Simulation summary

When double perovskite ReNiSr2O6 is calculated with DFT-r2SCAN, the N(EF) including spin-orbit coupling is 0.25 per eV per atom.
When Ta2TiO6 [#12] is calculated with r2SCAN+U, the N(EF) including spin-orbit coupling is 0.26 per eV per atom.
When TaV2W2Si10 [I4/mmm] is calculated with DFT-r2SCAN, the N(EF) including spin-orbit coupling is 0.25 per eV per atom and the cohesive energy per atom with spin-orbit coupling (SOC) is 5.58 eV/atom.
We ran DFT-r2SCAN on SnAu4Pd [#12] and found that its N(EF) including spin-orbit coupling is 0.34 per eV per atom.
We ran DFT-r2SCAN on Ru2FeTa3 [#65] and found that its N(EF) including spin-orbit coupling is 0.42 per eV per atom and its cohesive energy per atom with spin-orbit coupling (SOC) is 6.87 eV/atom.
We ran r2SCAN+rVV10 on Zn2Rb2SbAs [#187] and found that its N(EF) including spin-orbit coupling is 0.008 per eV per atom.
When SnGaZn [#216] is calculated with DFT-r2SCAN, the N(EF) including spin-orbit coupling is 0.36 per eV per atom.
When IrCuSn2 [P-3m1] is calculated with DFT-r2SCAN, the N(EF) including spin-orbit coupling is 0.44 per eV per atom.
When Ti3Te2 [#139] is calculated with r2SCAN+rVV10, the N(EF) including spin-orbit coupling is 0.68 per eV per atom.
When PtCaSi2 [#63] is calculated with DFT-r2SCAN, the N(EF) including spin-orbit coupling is 0.37 per eV per atom and the cohesive energy per atom with spin-orbit coupling (SOC) is 4.99 eV/atom.
When Bi8Au2Rh [#12] is calculated with r2SCAN+rVV10, the N(EF) including spin-orbit coupling is 0.58 per eV per atom.
We ran DFT-r2SCAN on SnPdRhLa [#187] and found that its N(EF) including spin-orbit coupling is 0.52 per eV per atom.